r²SCAN with HSE06 band edges predicts that Mn substituting for Y in monoclinic YAl₃N₄ in Cm (remark: Its formation energy is below zero at every Fermi level, so either the crystal takes up this defect in bulk, or a competing phase that would limit it isn't listed) has a FWHM at 300 K of the luminescence from electron capture by a centre of charge +1 of 0.64 eV.